DFT (r2SCAN) run on MnGa₄Al in I4/mcm finished: log-log slope of magnetic moment versus volume = 1.50, bulk modulus −V(∂P/∂V) = 71.1 GPa
DFT (r2SCAN) run on AgCu₂MnS₄ in I4̄2m finished: log-log slope of magnetic moment versus volume = 1.93, bulk modulus −V(∂P/∂V) = 70.9 GPa
DFT (r2SCAN) run on CuInCr₄S₈ in R3m finished: log-log slope of magnetic moment versus volume = 0.49, bulk modulus −V(∂P/∂V) = 88.1 GPa
DFT (r2SCAN) run on Sr2ScO4 in I4/mmm finished: log-log slope of magnetic moment versus volume = 0.30, bulk modulus −V(∂P/∂V) = 110 GPa
r2SCAN+U run on Sr₂FeRhO₆ in R3̄ finished: log-log slope of magnetic moment versus volume = 0.02, bulk modulus −V(∂P/∂V) = 171 GPa
DFT (r2SCAN) run on Ba₉Al₄ in I4/m finished: log-log slope of magnetic moment versus volume = 4.92, bulk modulus −V(∂P/∂V) = 16.2 GPa
DFT (r2SCAN) run on Ba₈Mg₂Au in C2/m finished: log-log slope of magnetic moment versus volume = 0.77, bulk modulus −V(∂P/∂V) = 12.7 GPa
DFT (r2SCAN) run on Mn₄ZnGa₃ in Pmmm finished: log-log slope of magnetic moment versus volume = 0.87, bulk modulus −V(∂P/∂V) = 89.1 GPa